Computed values

Na2CeNpN4 [P2/m], 237Np Mössbauer spectrum by r2SCAN => Np isomer shift relative to NpAl2 -45 mm/s
tetragonal NpNa2F8 [#139], recoil-free γ-ray resonance absorption by neptunium-237 by r2SCAN => Np isomer shift relative to NpAl2 -59 mm/s
rhombohedral NpEuO4 [#166], recoil-free γ-ray resonance absorption by neptunium-237 by r2SCAN => Np isomer shift relative to NpAl2 -32 mm/s
CsNaNpBr6 [P-31c], 237Np Mössbauer spectrum by r2SCAN => Np isomer shift relative to NpAl2 -2 mm/s
monoclinic NpNa2GeTe4 [#10], recoil-free γ-ray resonance absorption by neptunium-237 by r2SCAN+rVV10 => Np isomer shift relative to NpAl2 4 mm/s
KNa2NpO4 [Fmmm], 237Np Mössbauer spectrum by r2SCAN => Np isomer shift relative to NpAl2 -33 mm/s